DFT results

PBE predicts that SiGe7 in Pmm2 has a conventional cell volume of 377.6 Å³ and a number of formula units Z of 2.

HSE06 predicts that AlAuOSe in Cmme has a conventional cell volume of 252.7 Å³, a number of atoms in the cell of 16 and a volume per atom of 15.79 Å³.

r²SCAN+rVV10 predicts that RbKPtC2 in P3m1 has a conventional cell volume of 122.6 Å³, a number of atoms in the cell of 5 and a volume per atom of 24.52 Å³.

N12 gives RuCu8 in I4/mmm a conventional cell volume of 213.7 Å³ and a number of formula units Z of 2.

r²SCAN predicts that RaSrMgMoO6 in F-43m has a conventional cell volume of 526.2 Å³, a number of atoms in the cell of 40 and a volume per atom of 13.16 Å³.

HSE06 gives Ga3SiSn4Bi4 in Cm a conventional cell volume (Z = 2) of 615.2 Å³.

r²SCAN predicts that W2Si in Fddd has a conventional cell volume of 690.2 Å³, a number of atoms in the cell of 48 and a volume per atom of 14.38 Å³.

r²SCAN predicts that CsAu(OH)2 in C2 has a conventional cell volume of 239.3 Å³ and a number of formula units Z of 2.

r²SCAN gives Hf2TiNi4Sb4 in I-42m a conventional cell volume (Z = 2) of 424.6 Å³ and a volume per atom of 19.30 Å³.

r²SCAN+rVV10 predicts that InSn2As in Pmmn has a conventional cell volume of 253.3 Å³ and a number of formula units Z of 2.

r²SCAN gives KCdI3 in Pm-3m a conventional cell volume of 210.0 Å³ and a number of atoms in the cell of 5.

PBE+U predicts that Mg3Mn2VO6 in C2/m has a conventional cell volume of 248.4 Å³, a number of atoms in the cell of 24 and a volume per atom of 10.35 Å³.